| Formula | Space group | Functional | Remark | Net magnetic moment [μB/formula unit] |
|---|---|---|---|---|
| KTaSe3 | P63mc | r2SCAN+rVV10 | - | 0.00 |
| HfFeIr6 | Fm-3m | PBEsol | not the ground state | 2.51 |
| La2CoRh3Pt6 | C2/m | PBEsol | not the ground state | 1.28 |
| Ca3Sn2 | P4/mbm | r²SCAN | - | 0.51 |
| BaZn2(AsO4)2 | R-3 | r²SCAN | - | 0.00 |
| HfZrCo2Ni2In2 | P-4m2 | HSE12s | another spin order may be lower | 5.15 |
| MnSnO4 | I-4m2 | r2SCAN+U | - | 3.0 |
| Sr5Pd2Sn | I4/mcm | r²SCAN | - | 0.33 |
| Sc3NiAl2C | Fd-3m | r²SCAN | - | 0.2 |
| Mn3CuPtNi7 | Pmmm | r²SCAN | another spin order may be lower | 15.76 |
| RaSn2O5 | Cmce | HSE06 | - | 0.00 |
| RbAuS | Cmcm | HSE06 | - | 0.00 |
| La2FeO4 | Fmmm | SOGGA | another spin order may be lower | 3.20 |
| IrRhCo2 | R-3m | PBE | another spin order may be lower | 3.93 |
| beta-Zr2N2S | - | r2SCAN+rVV10 | - | 0.00 |
| Ti5VC3 | Cmmm | r²SCAN | - | 0.00 |